Simulation summary

crystal & space group & method & n(0) & electronic contribution to the dielectric constant & refractive index at a wavelength of 589 nm & Δn(λ → ∞) & double refraction for 589 nm light & energy at which direct absorption first reaches 1 per micrometre [eV] \\
\hline
trigonal ZrVCl$_6$ & P$\bar{3}$1c & r2SCAN+U+rVV10 shifted to the HSE06 gap & 1.95 & 3.82 & 2.05 & 0.081 & 0.136 & 2.78 \\